Compound; Space group; Method; Remark; Result
vanadium(II) oxide (VO); R-3m; TPSS; -; volume of the conventional unit cell (hexagonal axes, Z = 3) 52.76 Å³
Pd13Au3; Amm2; r²SCAN; -; "volume of the conventional unit cell 493.8 Å³; number of formula units Z 2"
TlCaRhI6; P312; PET-MAD-S 1.6 (machine-learned potential); -; "volume of the conventional unit cell 372.4 Å³; number of atoms in the cell 9"
La2InSi2; C2/m; r²SCAN; -; volume of the conventional unit cell (20 atoms) 519.9 Å³
NaHoS2; R-3m; r²SCAN; not the ground state; "volume of the conventional unit cell (hexagonal axes) 268.9 Å³; number of atoms in the cell 12"
C40 vanadium disilicide; -; PBE; -; "volume of the conventional unit cell 114.9 Å³; number of formula units Z 3"
Cr5ReB3; Ima2; r²SCAN; -; "volume of the conventional unit cell 350.3 Å³; number of formula units Z 4"
HgBiAs; R3m; r²SCAN; doubtful: it relaxed to a cell whose proportions differ from the given one's by over 8%; "volume of the conventional unit cell (hexagonal axes) 285.3 Å³; number of atoms in the cell 9"
AlBN2; P-6m2; rVV10; -; "volume of the conventional unit cell 47.20 Å³; number of atoms in the cell 4"
FeCuMn4O8; F-43m; PBEsol; -; "volume of the conventional unit cell 542.9 Å³; number of formula units Z 4"
Na2Zn2O3; P43212; HSE06; -; volume of the conventional unit cell (Z = 4) 359.0 Å³
InB2P3; P3m1; HISS; -; "volume of the conventional unit cell 94.47 Å³; number of formula units Z 1"
Ba2Zn; I4/mmm; vdW-DF3-opt2; -; "volume of the conventional unit cell 246.1 Å³; number of atoms in the cell 6; volume per atom 41.01 Å³"
Y2Pt2In; Immm; r²SCAN+D3(BJ); -; "volume of the conventional unit cell 216.3 Å³; number of formula units Z 2; volume per atom 21.63 Å³"
Rb2K2HgP2; R-3m; r²SCAN; -; volume of the conventional unit cell (hexagonal axes, Z = 3) 797.9 Å³
Y2GeSb; Cmcm; r²SCAN+SOC; -; "volume of the conventional unit cell 422.8 Å³; number of atoms in the cell 16; volume per atom 26.42 Å³"